Calculated properties

Task: estimate the HSE06 + SOC result for mobile electrons in Ge2TeSe (Pmc21).
Answer: highest power factor over relaxation time (with a coefficient of at least 100 microvolt per K, 600 K) 20 ×10¹⁰ W/(m K² s)

Task: estimate the r2SCAN meta-GGA result for Ba2Zn3InGe4 (P-4m2).
Answer: electrons per atom (filled shells, Ba 5p) 6.0, band centre from the Fermi level (filled shells, Ba 5p) -13.79 eV, electrons per atom (filled shells, Zn 3d) 10, band centre from the Fermi level (filled shells, Zn 3d) -7.59 eV, electrons per atom (filled shells, In 5s) 1.2 and band centre from the Fermi level (filled shells, In 5s) -6.36 eV

Task: estimate the r2SCAN+rVV10 result for C18H20N2NiO4 (P-1).
Answer: field gradient Vzz (N) 8.64 ×10²¹ V/m², field gradient's asymmetry (N) 0.31, quadrupole coupling size (N) 4.27 MHz, highest NQR line (N) 3.54 MHz, field gradient Vzz (Ni) -19.8 ×10²¹ V/m² and field gradient's asymmetry (Ni) 0.30

Q: What does the study of adsorption in HSE06 (starting from r2SCAN's structures) give for ScNi4P3(001) (P4/mmm)?
A: The adsorption energy of H by HSE06 is -0.03 eV.

Q: What does r2SCAN meta-GGA give for CsCu3O2 (P-3m1)?
A: The energy above hull is 0.0 meV/atom, the cohesive energy is 3.83 eV/atom and the density is 4.68 g/cm³.

Task: estimate the MACE-MPA-0 (machine-learned potential) result for VWMnGe (F-43m) (remark: not the ground state).
Answer: volume 13.7 Å³ per atom

Q: What does r2SCAN meta-GGA give for Zr3TcHg2 (P4/mmm)?
A: The theoretical band gap is 0.00 eV.

Task: estimate the r2SCAN meta-GGA result for LiFeF6 (R-3) (shear strain of +1.8% between the [0001] and [11-20] directions).
Answer: net moment 0.38 μB per atom

Task: estimate the r2SCAN meta-GGA result for NiPd14Sb (Amm2).
Answer: energy of formation -0.09 eV per atom

Q: What does HSE06 hybrid DFT give for BaAg2TiF8 (P2/m)?
A: The theoretical band gap is 3.73 eV.

Q: What does r2SCAN+rVV10 give for Sr3Ir (Cmcm)?
A: The mean Bader basin volume (Sr) is 30.4 Å³ and the mean Bader basin volume (Ir) is 51.8 Å³.

Q: What does PET-MAD-S 1.6 (machine-learned potential) give for NiAs-type AlAs (P63/mmc) (+2.4% biaxial strain in the (0001) plane)?
A: The lowest optical phonon at the zone centre (negative if imaginary) is 152.9 cm⁻¹.

Task: estimate the r2SCAN meta-GGA result for BaPtSi(111) (P213) (terminated by a half layer of Ba over Si).
Answer: work function 3.14 eV

Task: estimate the r2SCAN+rVV10 result for C8H9NO6 (Pc).
Answer: electron mass (along b) 1.4 m_e, electron mass (along a) 3.4 m_e and electron mass (normal to the ab plane) 27 m_e

Q: What does r2SCAN+rVV10 shifted to the HSE06 gap give for C5H5Ag2Cl2NS (P21/c)?
A: The refractive index at long wavelengths is 2.08, the electronic permittivity is 4.34, the refractive index at 589 nm is 2.24, the birefringence at long wavelengths is 0.358, the birefringence at 589 nm is 0.577 and the Abbe number is 4.9.

Task: estimate the r2SCAN meta-GGA result for hexagonal WSi2 (P6222) (at 300 K).
Answer: lattice thermal conductivity 14 W/(m K), isotopically pure lattice thermal conductivity 15 W/(m K), lattice thermal conductivity in 100 nm grains 8.2 W/(m K), lattice thermal diffusivity 5.4 mm²/s, isochoric heat capacity 2.65 MJ/(m³ K) and heat capacity weighted anharmonic linewidth percent of frequency 0.72
As measured, WSi2 (tetragonal, I4/mmm) has a thermal conductivity of 45 W/(m K).

Q: What does DFT (PBEsol) give for BaCdCu2Hg (F222)?
A: The theoretical band gap is 0.00 eV.

Q: What does r2SCAN meta-GGA give for CaAg6F8 (R-3)?
A: The volume is 14.6 Å³ per atom.

Q: What does r2SCAN meta-GGA give for CrFe2AlB4 (Pmmm)?
A: The electrons per atom (filled shells, Cr 3d) is 5.1, the band centre from the Fermi level (filled shells, Cr 3d) is -3.04 eV, the electrons per atom (filled shells, Fe 3d) is 6.9, the band centre from the Fermi level (filled shells, Fe 3d) is -2.70 eV, the electrons per atom (filled shells, Al 3p) is 2.2 and the band centre from the Fermi level (filled shells, Al 3p) is -4.84 eV.

Task: estimate the r2SCAN+rVV10 result for Cs2CaZn2S4 (C2/m).
Answer: volume 26.1 Å³ per atom

Task: estimate the r2SCAN+U and PBEsol+U result for quadruple perovskite YCu3Fe4O12 (Im-3).
Answer: strongest infrared line 498 cm-1, strongest infrared line's intensity 11643 km/mol, total infrared intensity 19569 km/mol and highest polar longitudinal frequency 611 cm-1

Task: estimate the r2SCAN+rVV10 result for C14H14AgN5O2 (P2/c).
Answer: energy above hull 332 meV/atom, cohesive energy 4.82 eV/atom and density 1.86 g/cm³

Q: What does r2SCAN meta-GGA give for Ag3Cu2F9 (R-3c)?
A: The volume is 12.0 Å³ per atom.

Task: estimate the HSE06 hybrid DFT result for Ti on the Si site neighboring O at an interstitial site in 4H-SiC.
Answer: transition level above valence band (+1/0) 0.07 eV, transition level below conduction band (+1/0) 3.07 eV, transition level above valence band (0/-2) 2.57 eV and transition level below conduction band (0/-2) 0.57 eV